First-principles data

When SnTeSe in #62 is calculated with r2SCAN+rVV10, the solar energy absorption of an opaque layer is 51 %, the visible light transmission (VLT) through a 10 nm film is 33 %, the spectral width of the indefinite-permittivity range is 0.00 eV and the average imaginary part of the interband relative permittivity (800–2500 nm) is 22.
We ran r²SCAN on LaVSn3 in #194 and found that its solar energy absorption of an opaque layer is 42 %, its visible light transmission (VLT) through a 10 nm film is 14 %, its spectral width of the indefinite-permittivity range is 0.00 eV and its average imaginary part of the interband relative permittivity (800–2500 nm) is 24.
We ran r2SCAN+rVV10 on La4SbP3 in #47 and found that its solar energy absorption of an opaque layer is 65 %, its visible light transmission (VLT) through a 10 nm film is 48 %, its spectral width of the indefinite-permittivity range is 0.00 eV and its average imaginary part of the interband relative permittivity (800–2500 nm) is 10.
When Mo3Al8 in #12 is calculated with r²SCAN, the solar energy absorption of an opaque layer is 52 %, the visible light transmission (VLT) through a 10 nm film is 19 %, the spectral width of the indefinite-permittivity range is 0.00 eV and the average imaginary part of the interband relative permittivity (800–2500 nm) is 8.5.